[r²SCAN] Sm3Ru2Ge4 (C2/m): permittivity at 633 nm (ε1) = 3.7, permittivity at 633 nm (ε2) = 15
[r²SCAN] LaRu2Ga2B (P4/mmm): permittivity at 633 nm (ε1) = 3.7, permittivity at 633 nm (ε2) = 17
[r²SCAN] Y2TiIr3Si4 (P-4m2): permittivity at 633 nm (ε1) = -4.5, permittivity at 633 nm (ε2) = 16
[r²SCAN] BaMg4Ga (Pmma): permittivity at 633 nm (ε1) = -8.5, permittivity at 633 nm (ε2) = 28
[r²SCAN] Mg5Pd3Ag (P63/mcm): permittivity at 633 nm (ε1) = -14, permittivity at 633 nm (ε2) = 6.4
[r²SCAN] SrNb4O6 (P4/mmm): permittivity at 633 nm (ε1) = 7.7, permittivity at 633 nm (ε2) = 14
[r²SCAN] BaPdGeSi2 (I4mm): permittivity at 633 nm (ε1) = 2.5, permittivity at 633 nm (ε2) = 13
[r²SCAN] hexagonal copper(I) phosphide: permittivity at 633 nm (ε1) = 14, permittivity at 633 nm (ε2) = 21
[r²SCAN] Zn3Ga2Al3 (Cmcm): permittivity at 633 nm (ε1) = -35, permittivity at 633 nm (ε2) = 38
[r²SCAN] Hf2ZrRh3 (P4/mmm): permittivity at 633 nm (ε1) = -2.0, permittivity at 633 nm (ε2) = 13
[r²SCAN] Ca2YCu9 (R-3m): permittivity at 633 nm (ε1) = -8.6, permittivity at 633 nm (ε2) = 10
[r²SCAN] NiAu3As8 (R-3): permittivity at 633 nm (ε1) = 4.8, permittivity at 633 nm (ε2) = 29